Simulation summary

| compound | functional | remark | unrelaxed work of separation [J/m²] | spacing [Å] | work function of the contact [eV] | change of vacuum level on adding the sheet [eV] |
|---|---|---|---|---|---|---|
| single-layer germanium selenide/nickel disilicide (111) | r²SCAN+rVV10 | the sheet didn't stay whole | 1.190 | 2.605 | 4.675 | 0.009 |
| single-layer hafnium diselenide/copper(111) | r²SCAN+rVV10 | - | 0.899 | 2.416 | 4.946 | -0.182 |
| monolayer Bi2Se3 on W(110) | r²SCAN+rVV10 | the sheet didn't stay whole | 4.84 | 2.02 | 5.00 | 0.107 |
| single-layer antimonene/molybdenum(110) | r²SCAN+rVV10 | - | 1.787 | 2.52 | 4.631 | -0.288 |
| single-layer tin monosulfide/nickel disilicide (111) | r²SCAN+rVV10 | - | 0.922 | 2.528 | 4.758 | -0.697 |
| single-layer WSSe (S side down)/Td-MoTe2 | r²SCAN+rVV10 | - | 0.271 | 3.427 | 4.643 | -0.596 |
| monolayer ZrS3 on PtTe | r²SCAN+rVV10 | - | 0.296 | 3.46 | 4.77 | 0.102 |
| single-layer zirconium diselenide/ruthenium aluminide (110) | r²SCAN+rVV10 | - | 1.394 | 2.325 | 4.847 | 0.207 |
| single-layer tin diselenide/arsenic(0001) | r²SCAN+rVV10 | - | 0.388 | 2.70 | 4.61 | 0.488 |
| monolayer SnSe on NiAl(110) | r²SCAN+rVV10 | - | 1.092 | 2.52 | 4.895 | -0.543 |
| monolayer ZrSe2 on Au(111) | r²SCAN+rVV10 | - | 0.643 | 2.75 | 5.27 | -0.177 |
| single-layer WSi2N4/tungsten(100) | r²SCAN+rVV10 | - | 1.035 | 2.35 | 4.188 | -1.028 |
| monolayer PtSe2 on RhTe2 | r²SCAN+rVV10 | - | 0.386 | 3.08 | 5.18 | -0.240 |
| single-layer zirconium trisulfide/antimony(0001) | r²SCAN+rVV10 | - | 0.304 | 3.201 | 4.321 | 0.458 |
| single-layer gallium(II) sulfide/zirconium silicon selenide | r²SCAN+rVV10 | - | 0.244 | 3.43 | 4.89 | -0.00945 |
| monolayer BiOCl on TiN(100) | r²SCAN+rVV10 | - | 0.542 | 2.90 | 2.89 | 1.20 |